Computed values

compound & space group & method & result \\
\hline
Nb2Sn3S6Se4 & Cm & MACE-MPA-0+D3(BJ) (machine-learned potential) & unit-cell volume (30 atoms) 685.3 Å³ \\
Mn₃P₂O₈ & R3̄m & r2SCAN+U & unit cell volume (hexagonal axes) 422.8 Å³; number of atoms in the cell 39; volume per atom 10.84 Å³ \\
W₃Fe₂Li₂O₁₂ & Pbcn & r2SCAN meta-GGA & unit cell volume (Z = 4) 1145 Å³; volume per atom 15.06 Å³ \\
BeZnGeS₄ & I4̄ & HSE06 hybrid DFT & unit cell volume (Z = 2) 272.6 Å³ \\
AlGa₃O₆ & R32 & SevenNet-l3i5 (machine-learned potential) & unit cell volume (hexagonal axes) 583.2 Å³; number of formula units Z 6; volume per atom 9.720 Å³ \\
Zn₂GeO₄ & Imma & rigid-ion Morse (force field) & unit cell volume (56 atoms) 571.9 Å³ \\
Ni₂Mo & Cmcm & OFR2 & unit cell volume (Z = 4) 143.2 Å³ \\
RbNaTl2BrCl3 & Pm & PET-OMAD-S (machine-learned potential) & cell volume 251.1 Å³; number of formula units Z 1 \\